First-principles data

compound, symmetry, theory, me* [m0]
LaCrGeO₅, "Pbam, #55", r2SCAN+U, 1.20